Simulation summary

Task: estimate the r2SCAN meta-GGA result for La2Ni3PtGe4 (space group No. 115) (remark: metallic, and in good metals electrons carry most of the heat).
Answer: B/G 2.27, longitudinal acoustic velocity 4.73 km s⁻¹, transverse sound velocity 2.49 km s⁻¹, average speed of sound 2.78 km s⁻¹, Debye temp. 318 K and minimum lattice thermal conductivity κ_min 0.80 W/(m·K)

Task: estimate the r2SCAN meta-GGA result for Cu2In2TeS3 (space group C2).
Answer: B/G 2.58, longitudinal acoustic velocity 4.39 km s⁻¹, transverse sound velocity 2.22 km s⁻¹, average speed of sound 2.49 km s⁻¹, Debye temp. 259 K and minimum lattice thermal conductivity κ_min 0.60 W/(m·K)

Q: What does r2SCAN meta-GGA give for Ca3NiAg (space group No. 11) (remark: metallic, and in good metals electrons carry most of the heat)?
A: The B/G is 2.49, the longitudinal acoustic velocity is 3.84 km s⁻¹, the transverse sound velocity is 1.96 km s⁻¹, the average speed of sound is 2.20 km s⁻¹, the Debye temp. is 218 K and the minimum lattice thermal conductivity κ_min is 0.48 W/(m·K).

Q: What does r2SCAN meta-GGA give for Nb2CrRu (space group P4/mmm) (remark: metallic, and in good metals electrons carry most of the heat)?
A: The B/G is 2.53, the longitudinal acoustic velocity is 6.26 km s⁻¹, the transverse sound velocity is 3.18 km s⁻¹, the average speed of sound is 3.57 km s⁻¹, the Debye temp. is 429 K and the minimum lattice thermal conductivity κ_min is 1.1 W/(m·K).

Q: What does r2SCAN meta-GGA give for orthorhombic Ru2Si3?
A: The B/G is 1.70, the longitudinal acoustic velocity is 7.48 km s⁻¹, the transverse sound velocity is 4.30 km s⁻¹, the average speed of sound is 4.77 km s⁻¹, the Debye temp. is 593 K and the minimum lattice thermal conductivity κ_min is 1.6 W/(m·K).
In the lab, Ru2Si3 (phase not stated) shows a Debye temperature of 435 K (1.5 to 5 K).

Q: What does r2SCAN meta-GGA give for Fe2Pd3Pt3 (space group No. 47) (remark: metallic, and in good metals electrons carry most of the heat)?
A: The B/G is 2.69, the longitudinal acoustic velocity is 4.73 km s⁻¹, the transverse sound velocity is 2.36 km s⁻¹, the average speed of sound is 2.65 km s⁻¹, the Debye temp. is 323 K and the minimum lattice thermal conductivity κ_min is 0.88 W/(m·K).

Task: estimate the r2SCAN meta-GGA result for In14SnBi (space group P4/mmm) (remark: metallic, and in good metals electrons carry most of the heat).
Answer: B/G 12.4, longitudinal acoustic velocity 2.47 km s⁻¹, transverse sound velocity 0.67 km s⁻¹, average speed of sound 0.76 km s⁻¹, Debye temp. 76 K and minimum lattice thermal conductivity κ_min 0.24 W/(m·K)

Q: What does r2SCAN+rVV10 give for Ba2TiSe2S2 (space group I4/mmm)?
A: The B/G is 1.95, the longitudinal acoustic velocity is 4.53 km s⁻¹, the transverse sound velocity is 2.50 km s⁻¹, the average speed of sound is 2.79 km s⁻¹, the Debye temp. is 278 K and the minimum lattice thermal conductivity κ_min is 0.60 W/(m·K).